Compound	Symmetry	Case	Method	Remark	Result
rhombohedral Cd1 N3 O6 Tl1	R3, no. 146	interstitial Cd (Cdᵢ)	r2SCAN with HSE06 band edges	further charges may be stable	double donor level (2+/+) above Ev 1.59 eV; double donor level (2+/+) below Ec 2.26 eV
TiMo2Al2	P4/mbm	-	HSE	-	average DOS within approximately ±0.2 eV of the Fermi level 0.148 states/eV per atom; Voigt–Reuss–Hill shear modulus 126.5 GPa; polycrystalline Young's modulus (Hill) 308.6 GPa; elastic modulus C11 339.3 GPa; elastic modulus C12 109.9 GPa; elastic modulus C13 101.0 GPa
Cu3Au-type TiIr₃	-	-	vdW-DF2	-	wavenumber of the lowest-lying optical phonon at the Brillouin zone centre (negative if imaginary) 112.7 cm^-1
(103)-oriented tetragonal Co13 La6 Sn1 surface	I4/mcm, no. 140	Co termination above Co, Co, Co, Co, La, Co, 2 Co, La, LaCo, Sn, LaCo, La, 2 Co, Co, La, Co, Co, Co, Co, Co, La and Co and, on the other side, La termination above Co, 2 Co, La, LaCo, Sn, LaCo, La and 3 Co	r²SCAN	-	surface energy γ̄ (mean of top and bottom surfaces) 1.38 J m-2; mean tensile surface stress τ (in-plane average) 1.2 N/m
penroseite (nickel diselenide)	-	-	r²SCAN	-	magnetic moment 0.00 Bohr magnetons per atom
Fe2O3	Ia-3	at 600 K	r2SCAN+U	-	phonon thermal conductivity 5.3 W/m·K; isotope-pure lattice thermal conductivity (LTC) 5.3 W/m·K; lattice thermal conductivity at a crystallite size of 100 nm 4.1 W/m·K; lattice thermal diffusivity αL 1.4 mm²/s; volumetric heat capacity at constant volume 3.69 MJ/(m³ K); Cv-weighted anharmonic phonon linewidth as % of frequency 5.1
NiAs-type CrSb	P63/mmc	-	r²SCAN	-	modulus of the antimony nuclear quadrupole coupling e²Qq/h 93.3 MHz; Sb NQR frequency ν_NQR (highest line) 28.0 MHz
rhombohedral C2 Se1 Zr4	R3̄m, no. 166	-	r²SCAN	-	average imaginary part of the interband relative permittivity (800–2500 nm) 28
monoclinic lithium aluminum chloride	P2₁/c, no. 14	-	r²SCAN	-	averaged Li self-IFC 21 N/m; averaged Al self-IFC 268 N/m; averaged Cl self-IFC 92 N/m
Ca₃Ti₂O₇(110) deposited on InGaN₂(010) [wurtzite (10-10)]	-	-	r2SCAN+rVV10	-	interface separation energy 1.51 J m-2; shortest interatomic distance across the interface 1.90 angstrom; interface dipole -1.51 eV
monoclinic K2 Po5	C2/m, no. 12	-	r2SCAN+rVV10	-	unscreened Drude plasma energy 1.92 eV; minimum unscreened plasma energy over polarizations 0.73 eV; lowest plasmon energy 12.06 eV; solar absorptance of an opaque sample 52 %; T_vis of a 10 nm film 29 %; hyperbolic bandwidth 0.40 eV
CaTiO₃(001)/SrNb₂O₆(010) heterointerface	-	-	r2SCAN+rVV10 with HSE06 band edges	-	valence band offset of CaTiO₃ with respect to SrNb₂O₆ 0.191 eV; conduction band offset of CaTiO₃ with respect to SrNb₂O₆ -0.392 eV
MgGeN2	Cm	Co on Mg's site, site 2a at 0 0 0	r2SCAN with HSE06 band edges	further charges may be stable	emission linewidth at room temperature for electron capture by the +1 charge state 0.45 eV
tetragonal N36 Sc17 Ti18	I4̄m2, no. 119	wavelength: 633, thickness: 10	r²SCAN	-	minimum ħω_p over polarizations 2.63 eV; intermediate principal plasma energy normalized to the largest 1; optical transmission window width above the lowest-energy plasmon 0.00 eV; 633 nm reflectivity 11 %; plasmonic FOM (−Re ε/Im ε) at 633 nm 0.00; L* 50
monoclinic Ge2 La6 N1	P2₁/c, no. 14	-	r²SCAN	-	crystal density 6.15 g/cm3
MgHgTe2	P-4m2	-	r2SCAN+rVV10	-	calculated band-gap energy 1.01 eV
tetragonal Fe2 Mo1 Rh5	I4/mmm, no. 139	-	r²SCAN	-	Mo 4d electron count per atom (filled states) 5.0; occupied Mo 4d band center relative to the Fermi level -3.34 eV; Fe 3d electron count per atom (filled states) 6.4; occupied Fe 3d band center relative to the Fermi level -3.69 eV; Rh 4d electron count per atom (filled states) 8.3; occupied Rh 4d band center relative to the Fermi level -3.16 eV
tetragonal Co3 Mo1 Si2	P4/mmm, no. 123	in the MoRu₃Si₂ lattice	r²SCAN	-	bulk modulus B 105 GPa
monoclinic Ca1 Rb2 S4 Th1	P2/m, no. 10	-	r²SCAN	-	wavenumber of the lowest-lying optical phonon at the Brillouin zone centre (negative if imaginary) 63.08 cm^-1; average ε∞ 4.124; long-wavelength index of refraction (isotropic average) 2.031
cubic neon	Fm3̄m, no. 225	at p = 4 GPa	rVV10	doubtful	hole effective mass mh* harmonically averaged over directions 3.444 m_e
rhombohedral H2 S1 Zr1	R3m, no. 160	-	MACE-MPA-0 (machine-learned potential)	-	formation energy per atom -0.91 eV per atom
hexagonal Mg₂Be₃(PO₄)₃(OH)·6H₂O	P6₃, no. 173	-	r²SCAN	-	in-plane (ab) electron effective mass 0.52 m_e; electron mass parallel to the c-axis 0.51 m_e
orthorhombic Rh6 Sc1 Y5	Cmmm, no. 65	-	r²SCAN	-	reflectance trough wavelength 460 nm; dip reflectance 30 %
monoclinic Cl1 La3 O8 Si2	C2/c, no. 15	at a temperature of 300 K	r²SCAN	-	κ_lat (a axis) 1.4 W/m·K; κ_lat (b axis) 1.5 W/m·K; phonon thermal conductivity parallel to c 1.8 W/m·K